F4LaTe4Y3 [P2/m] by r²SCAN → unit cell volume (Z = 1) 304.4 Å³, volume per atom 25.37 Å³
Sc3InN4 [Cmmm] by SevenNet-l3i5 (machine-learned potential) → unit cell volume (16 atoms) 191.2 Å³, volume per atom 11.95 Å³
Ag8In3Sr3 [C2/m] by r²SCAN → cell volume V 665.0 Å³, number of formula units Z 2
AlCu4N4Sc3Sr4 [I4mm] by r²SCAN → unit cell volume 613.9 Å³, number of formula units Z 2
Ir2RbSb2 [I4/mmm] by r²SCAN → unit-cell volume 265.7 Å³, number of formula units Z 2
Pb2S3Te2Zn3 [R3m] by GGA-PBEsol → unit-cell volume (hexagonal axes, 30 atoms) 823.4 Å³
CsLuO2 [P6_3/mmc] by r²SCAN → cell volume 141.2 Å³, number of atoms in the cell 8
C13H6S12 [P-1] by r2SCAN+rVV10 → conventional cell volume (62 atoms) 926.9 Å³
molybdenum (Mo) by GGA-PBEsol → cell volume V 30.87 Å³, number of atoms in the cell 2, volume per atom 15.43 Å³
Ce3Ga3Ge2O10S3 [P-62c] by rVV10 → volume of the conventional unit cell 675.8 Å³, number of formula units Z 2
zinc-blende boron antimonide by AM05 → cell volume V (Z = 4) 143.2 Å³, volume per atom 17.91 Å³
Al3PdSi2Y3 [P-62m] by r²SCAN → cell volume 174.5 Å³, number of atoms in the cell 9